First-principles data

At the vdW-DF3-opt1 level, Ta2Nb2CN (P3m1) (+2% biaxial strain in the (11-20) plane) shows an electronic density of states near the Fermi level (within about 0.2 eV) of 0.396 states/eV per atom, an E(ε) − E(0) of 15.81 meV atom⁻¹ and an average in-plane normal stress (+ tensile, − compressive) of 9.432 GPa.
At the LDA level, Ga2Si (C2/m) shows an electronic density of states near the Fermi level (within about 0.2 eV) of 0.372 states/eV per atom.
At the PBEsol level, Ni8CuAg (P4/m) shows an electronic density of states near the Fermi level (within about 0.2 eV) of 1.476 states/eV per atom, a spin polarization near EF of -74.37 % and a highest spin moment of any atom of 0.565 μB.
At the rVV10 level, Zr2NbCo2 (Immm) (+3.6% biaxial strain in the (001) plane, other dimensions held) shows an electronic density of states near the Fermi level (within about 0.2 eV) of 0.969 states/eV per atom.
At the PBEsol level, PdCoNi4 (Pmmm) shows an electronic density of states near the Fermi level (within about 0.2 eV) of 1.321 states/eV per atom, a spin polarization near EF of -75.20 %, a highest spin moment of any atom of 1.779 μB, a magnetocrystalline anisotropy energy (MAE, easy axis positive) of 0.038 meV atom⁻¹, a MAE per unit volume (positive for easy-axis anisotropy) of 0.543 MJ/m³ and a μ_orb of the most magnetic element of 0.078 μB.
According to TASK, TaW2CN2 (C2) (at 5 GPa) has an electronic density of states near the Fermi level (within about 0.2 eV) of 0.294 states/eV per atom.
According to PBEsol, Ge3C (R-3m) has an electronic density of states near the Fermi level (within about 0.2 eV) of 0.110 states/eV per atom, a GH of 49.89 GPa, a VRH Young's modulus of 124.3 GPa, an elastic tensor component C11 of 133.5 GPa, an elastic tensor component C12 of 47.10 GPa and an elastic tensor component C13 of 39.43 GPa.